With optPBE-vdW, we obtain for substitutional titanium on the lanthanum site (site 2 of 2) in rhombohedral La2YScO6 (R3) (site fraction 1/6) a total magnetic moment per cell of 1 μ_B and a maximum site-projected spin moment of 0.743 μ_B.